Simulation summary

When KYS2 (R-3m) is calculated with WC, the lowest optical phonon at the zone centre (negative if imaginary) is 110.8 cm⁻¹.
When WC-type tantalum(III) nitride is calculated with GGA-PBEsol, the lowest optical phonon at the zone centre (negative if imaginary) is 532.6 cm⁻¹.
We ran MACE-MPA-0+D3(BJ) (machine-learned potential) on Ge3 O7 Sn1 (C2) and found that its lowest optical phonon at the zone centre (negative if imaginary) is 31.52 cm⁻¹.
We ran PET-MAD-S 1.6 (machine-learned potential) on elemental gallium (Ga) (Cmce) and found that its lowest optical phonon at the zone centre (negative if imaginary) is 75.57 cm⁻¹.
When Ag2 In1 Ti1 (Fm-3m) is calculated with LDA, the lowest optical phonon at the zone centre (negative if imaginary) is 116.0 cm⁻¹.
We ran EAM (force field) on Ag1 Al3 Co1 (P3m1) and found that its lowest optical phonon at the zone centre (negative if imaginary) is 84.81 cm⁻¹.
When alpha-GeTe (R3m) (-3% biaxial strain in the (0001) plane, other dimensions held) is calculated with GGA-PBEsol, the lowest optical phonon at the zone centre (negative if imaginary) is 94.21 cm⁻¹.
When TiNbMoRh (F-43m) is calculated with GGA-PBEsol, the lowest optical phonon at the zone centre (negative if imaginary) is 195.2 cm⁻¹, the electron-phonon coupling constant λ is 0.288 and the electrons' mean free path at 300 K is 10.73 nm.
We ran rigid-ion Morse (force field) on hexagonal germanium oxide and found that its lowest optical phonon at the zone centre (negative if imaginary) is 102.9 cm⁻¹.
We ran GGA-PBEsol on Al2 B1 P3 (Imm2) and found that its lowest optical phonon at the zone centre (negative if imaginary) is 130.3 cm⁻¹, its mean lattice thermal conductivity at 300 K is 60.60 W/(m K) and its mean lattice thermal conductivity at 300 K with a single isotope of each element is 60.93 W/(m K).
We ran GGA-PBEsol on NbTaVC2 (R3m) and found that its lowest optical phonon at the zone centre (negative if imaginary) is 121.0 cm⁻¹, its resistivity from phonons at 300 K (in the basal plane) is 17.65 μΩ cm, its resistivity from phonons at 300 K (along c) is 13.74 μΩ cm, its electron-phonon coupling constant λ is 0.370 and its electrons' mean free path at 300 K is 8.234 nm.
When beta-Sn (I41/amd) (at 1.5 GPa) is calculated with PBE+D3(BJ), the lowest optical phonon at the zone centre (negative if imaginary) is 44.18 cm⁻¹.
When delafossite LaCuO2 (R-3m) is calculated with GGA-PBEsol, the lowest optical phonon at the zone centre (negative if imaginary) is 112.8 cm⁻¹, the mean lattice thermal conductivity at 300 K is 14.48 W/(m K), the lattice thermal conductivity across the c axis at 300 K is 12.82 W/(m K), the lattice thermal conductivity along the c axis at 300 K is 17.80 W/(m K) and the mean lattice thermal conductivity at 300 K with a single isotope of each element is 14.55 W/(m K).
When N2 Nb1 Ti1 (P-6m2) is calculated with GGA-PBEsol, the lowest optical phonon at the zone centre (negative if imaginary) is 203.6 cm⁻¹, the resistivity from phonons at 300 K (in the basal plane) is 28.35 μΩ cm, the resistivity from phonons at 300 K (along c) is 58.16 μΩ cm, the electron-phonon coupling constant λ is 0.420 and the electrons' mean free path at 300 K is 4.144 nm.
When gamma-gallium monoselenide (+2.4% (0001) biaxial strain, out-of-plane dimension fixed) is calculated with r²SCAN+D3(BJ), the lowest optical phonon at the zone centre (negative if imaginary) is 61.07 cm⁻¹.
When hexagonal tantalum diboride is calculated with PET-MAD-S 1.6 (machine-learned potential), the lowest optical phonon at the zone centre (negative if imaginary) is 419.1 cm⁻¹.
When Ag1 Cu1 Ru1 Ti1 (I-4m2) is calculated with PET-MAD-S 1.6 (machine-learned potential), the lowest optical phonon at the zone centre (negative if imaginary) is 121.4 cm⁻¹.
When cadmium germanium nitride (CdGeN2) (R-3m) is calculated with GGA-PBEsol, the lowest optical phonon at the zone centre (negative if imaginary) is 81.53 cm⁻¹.
When Fe1 Mn2 Pt1 Zn4 (Pmmm) is calculated with PET-OMat-S (machine-learned potential), the lowest optical phonon at the zone centre (negative if imaginary) is 72.45 cm⁻¹.
When NiAs-type SnCu (P = 4 GPa) is calculated with r²SCAN, the lowest optical phonon at the zone centre (negative if imaginary) is 120.3 cm⁻¹.
When beta-indium(II) selenide is calculated with LDA, the lowest optical phonon at the zone centre (negative if imaginary) is 22.08 cm⁻¹.
We ran GGA-PBEsol on TiMo2 (P-3m1) and found that its lowest optical phonon at the zone centre (negative if imaginary) is 194.8 cm⁻¹, its resistivity from phonons at 300 K (in the basal plane) is 14.95 μΩ cm, its resistivity from phonons at 300 K (along c) is 13.96 μΩ cm, its electron-phonon coupling constant λ is 0.499 and its electrons' mean free path at 300 K is 5.197 nm.
When A15 V3Si (Pm-3n) is calculated with GGA-PBEsol, the lowest optical phonon at the zone centre (negative if imaginary) is 95.69 cm⁻¹.
When antifluorite dilithium oxide (+0.75% [001]/[110] shear strain) is calculated with WC, the lowest optical phonon at the zone centre (negative if imaginary) is 422.9 cm⁻¹.